Calculated properties

Nb5 Ta2 [#166]; r2SCAN; unit cell volume (hexagonal axes): 378.7 Å³; number of formula units Z: 3
Rb2HfF6 [P-3m1]; PET-MAD-S 1.6 (machine-learned potential); unit cell volume (Z = 1): 153.0 Å³; volume per atom: 17.00 Å³
C2 Mg1 N4 Zn1 [#10]; HSE06; unit cell volume (8 atoms): 86.67 Å³
Cu2TeI3Br3 [P1]; vdW-DF2; unit cell volume: 326.5 Å³; number of formula units Z: 1; volume per atom: 36.28 Å³
Ag4 Lu1 [#87]; r2SCAN; unit cell volume (10 atoms): 186.1 Å³
rutile HfO2 [P42/mnm]; r2SCAN; unit cell volume: 75.38 Å³; number of formula units Z: 2; volume per atom: 12.56 Å³
Co2 Rh1 Ta1 [#123]; RPBE; unit cell volume (4 atoms): 53.03 Å³
dilithium molybdate (Li$_2$MoO$_4$) [#227]; RPBE; unit cell volume: 647.5 Å³; number of formula units Z: 8; volume per atom: 11.56 Å³
Ca1 Cl1 In1 S1 [#160]; LDA; unit cell volume (hexagonal axes, 12 atoms): 306.7 Å³
Al1 Ga1 W6 [#200]; PBEsol; unit cell volume: 121.6 Å³; number of formula units Z: 1
Na1 Rb1 Tl4 [#191]; r2SCAN; unit cell volume: 206.3 Å³; number of atoms in the cell: 6
Sr2ZnSbBi [Cmc21]; PET-OMat-S (machine-learned potential); unit cell volume (20 atoms): 673.9 Å³
Al2 Cs4 O6 [#12]; r²SCAN0; unit cell volume (24 atoms): 513.6 Å³; volume per atom: 21.40 Å³
4H-elemental silicon [#194]; PBEsol; unit cell volume: 162.1 Å³; number of atoms in the cell: 8; volume per atom: 20.26 Å³
Ag1 Al2 Sb1 Sn2 [#187]; PBE; unit cell volume (Z = 1): 138.3 Å³
Hg3 Mg1 Se7 Zn3 [#1]; PET-OMat-S (machine-learned potential); unit cell volume: 377.2 Å³; number of atoms in the cell: 14
Cd1 Mg1 Se3 Zn1 [#156]; PET-OMAD-S (machine-learned potential); unit cell volume (6 atoms): 153.1 Å³
TeO3 [R-3c]; PET-OMAD-S (machine-learned potential); unit cell volume (hexagonal axes, Z = 6): 293.5 Å³
Li3 S4 V1 [#215]; PBE; unit cell volume (8 atoms): 212.4 Å³
WSSe [P-6m2]; GFN1-xTB (tight binding); unit cell volume (Z = 2): 107.1 Å³
Hg3 Mg1 [#221]; r2SCAN; unit cell volume: 89.32 Å³; number of atoms in the cell: 4
BaTl2Te4 [P4/nbm]; PET-OMAD-S (machine-learned potential); unit cell volume: 513.0 Å³; number of atoms in the cell: 14
S3 Te1 Ti4 [#187]; PBE; unit cell volume: 131.0 Å³; number of formula units Z: 1
Au1 Ca1 P1 [#194]; SCAN; unit cell volume: 122.7 Å³; number of formula units Z: 2